crystal	space group	system	theory	remark	result
Ga2 Mg1 Pd5	I4/mmm, tetragonal	-	PBEsol	-	calculated electronic band gap 0.00 eV
Be2Cd2Se3Te	Pm	-	optB88-vdW	-	formation energy from the elements -0.49 eV per atom
Sc5NiCu4	P4/mmm	(110) surface, ending in Sc5NiCu4 over Sc5NiCu4	r2SCAN	-	scalar surface stress ½ Tr f (positive if tensile) 1.4 N/m
MoB2O6	Ibam	-	r²SCAN shifted to the HSE06 gap	-	lowest photon energy with direct absorption coefficient α_dir ≥ 1 μm⁻¹ 3.97 eV; calculated absorption onset relative to the band gap 0.01 eV; lowest photon energy with direct absorption coefficient α_dir ≥ 10 μm⁻¹ 4.24 eV; 589 nm absorption coefficient due to k-conserving transitions 0.00 per μm; theoretical maximum power conversion efficiency of a 0.5 μm thick solar cell from direct absorption 0.0 %
Ag1 Cl1 S2	C2/m, monoclinic	-	r²SCAN+rVV10	-	mean Ag Bader volume 18.1 Å^3; mean S Bader volume 21.3 Å^3; mean Cl Bader volume 28.8 Å^3
Br5 Sr1 Y1	P21/m, monoclinic	-	r²SCAN+rVV10	-	V/N 31.9 Å³/atom
La2 O5 Sn1	Pnma, orthorhombic	-	HSE06	-	calculated minimum direct band gap 4.43 eV; calculated band gap with SOC 4.43 eV; calculated direct band gap with SOC 4.43 eV
Hf2 Se6 Ta1	C2/m, monoclinic	-	LDA	doubtful: it includes the strain energy of another functional's geometry	formation energy from the elements -1.13 eV per atom
Ga3 O6 Si1	R-3, rhombohedral	-	r2SCAN	only rough, in a semimetal	middle principal plasma frequency normalised by the highest 0.90
bismuth copper selenium oxide	P4/nmm, tetragonal	vacant oxygen site (Va_{O}), in the growth that favours it most	r²SCAN with HSE06 band edges	further charges may be stable	defect formation energy at mid-gap 1.44 eV
Ca(NH2)2	P21/c	-	r2SCAN	-	calculated electronic band gap 3.21 eV
H5 Na3 Zn1	I4/mcm, tetragonal	-	r²SCAN shifted to the HSE06 gap	-	lowest photon energy with direct absorption coefficient α_dir ≥ 1 μm⁻¹ 5.08 eV; calculated absorption onset relative to the band gap 0.63 eV; lowest photon energy with direct absorption coefficient α_dir ≥ 10 μm⁻¹ 5.23 eV; 589 nm absorption coefficient due to k-conserving transitions 0.00 per μm; theoretical maximum power conversion efficiency of a 0.5 μm thick solar cell from direct absorption 0.0 %
In7 La3 Ni4	C2/m, monoclinic	-	r2SCAN	-	5d orbital population per La atom (occupied states) 2.3; La 5d-band center vs. E_F (occupied states) -2.27 eV; 4f orbital population per La atom (occupied states) 0.2; La 4f-band center vs. E_F (occupied states) -1.37 eV; 3d orbital population per Ni atom (occupied states) 8.9; Ni 3d-band center vs. E_F (occupied states) -1.56 eV
Cu2 Mg1 Si1 Te4	I-42m, tetragonal	(101) face, top layer a half layer of Mg, then Te	r²SCAN+rVV10	-	specific surface energy 0.55 J m-2
Co1 Fe1 Sn4	I422, tetragonal	(110) face, top layer 2 Sn, then Sn and FeCo	r2SCAN	-	work function 4.34 eV
55Ta2O5-45TiO2 glass (mol%)	-	-	r²SCAN+rVV10	a learned potential made the glass; this method failed its lab check; its conductivities tend to be low	Allen–Feldman thermal conductivity κ_AF at T = 600 K 0.871 W/mK